* La4RuSn8 (space group Pmm2): r2SCAN energy above the hull (EAH) 54 meV/atom, atomisation energy per atom 4.36 eV atom⁻¹, density of states at the Fermi energy 0.64 per eV per atom, band-structure Sommerfeld coefficient γ_band 19.6 mJ/(mol K²), density 7.20 g/cm^3, formation energy with SOC -0.660 eV atom⁻¹
* Hg2STe (space group I-42d): r²SCAN+rVV10 energy above the hull (EAH) 35 meV/atom, atomisation energy per atom 1.93 eV atom⁻¹, density of states at the Fermi energy 0.004 per eV per atom, band-structure Sommerfeld coefficient γ_band 0.04 mJ/(mol K²), density 7.80 g/cm^3, formation energy with SOC -0.181 eV atom⁻¹
* Ti5Nb5V2 (space group C2/m): r2SCAN energy above the hull (EAH) 59 meV/atom, atomisation energy per atom 5.37 eV atom⁻¹, density of states at the Fermi energy 1.37 per eV per atom, band-structure Sommerfeld coefficient γ_band 38.9 mJ/(mol K²), density 6.50 g/cm^3
* Pt3RhTi (space group C2/m): r2SCAN energy above the hull (EAH) 75 meV/atom, atomisation energy per atom 6.11 eV atom⁻¹, density of states at the Fermi energy 0.86 per eV per atom, band-structure Sommerfeld coefficient γ_band 10.15 mJ/(mol K²), density 16.43 g/cm^3, formation energy with SOC -0.661 eV atom⁻¹
* La2PdCu (space group Amm2): r2SCAN energy above the hull (EAH) 16 meV/atom, atomisation energy per atom 4.45 eV atom⁻¹, density of states at the Fermi energy 0.98 per eV per atom, band-structure Sommerfeld coefficient γ_band 9.24 mJ/(mol K²), density 7.29 g/cm^3
* GaInLi2Mg2Rh2 (space group P-4m2): r2SCAN energy above the hull (EAH) 14 meV/atom, atomisation energy per atom 3.35 eV atom⁻¹, density of states at the Fermi energy 0.40 per eV per atom, band-structure Sommerfeld coefficient γ_band 7.52 mJ/(mol K²), density 6.12 g/cm^3
* Ru3ScZr2 (space group P-3m1): r2SCAN energy above the hull (EAH) 0.0 meV/atom, atomisation energy per atom 6.45 eV atom⁻¹, density of states at the Fermi energy 0.28 per eV per atom, band-structure Sommerfeld coefficient γ_band 3.96 mJ/(mol K²), density 8.65 g/cm^3
* Sc5S7 (space group C2/m): r2SCAN energy above the hull (EAH) 51 meV/atom, atomisation energy per atom 5.56 eV atom⁻¹, density of states at the Fermi energy 0.17 per eV per atom, band-structure Sommerfeld coefficient γ_band 4.8 mJ/(mol K²), density 3.22 g/cm^3
* AsGe2Se3Y6 (space group C2/m): r²SCAN+rVV10 energy above the hull (EAH) 0.0 meV/atom, atomisation energy per atom 5.56 eV atom⁻¹, density of states at the Fermi energy 0.17 per eV per atom, band-structure Sommerfeld coefficient γ_band 4.9 mJ/(mol K²), density 5.58 g/cm^3
* Cu4Si4Zr3 (space group Immm): r2SCAN energy above the hull (EAH) 0.0 meV/atom, atomisation energy per atom 5.29 eV atom⁻¹, density of states at the Fermi energy 0.44 per eV per atom, band-structure Sommerfeld coefficient γ_band 11.3 mJ/(mol K²), density 6.51 g/cm^3
* CPbTi2 MAX phase: r2SCAN energy above the hull (EAH) 0.0 meV/atom, atomisation energy per atom 5.63 eV atom⁻¹, density of states at the Fermi energy 0.51 per eV per atom, band-structure Sommerfeld coefficient γ_band 4.84 mJ/(mol K²), density 8.39 g/cm^3, formation energy with SOC -0.686 eV atom⁻¹ [experiment: density 8.55 g/cm³ (theoretical density from lattice parameters)]
* Ru2HfGa (space group P4/mmm): r2SCAN energy above the hull (EAH) 9 meV/atom, atomisation energy per atom 6.10 eV atom⁻¹, density of states at the Fermi energy 0.50 per eV per atom, band-structure Sommerfeld coefficient γ_band 4.72 mJ/(mol K²), density 12.39 g/cm^3, formation energy with SOC -0.653 eV atom⁻¹